Simulation summary

Task: estimate the r2SCAN with the coupling to phonons result for ScZr4N4 in I4/m.
Answer: linear specific heat coefficient γ_el (r2SCAN, incl. any SOC correction) 14.61 mJ/(mol K²)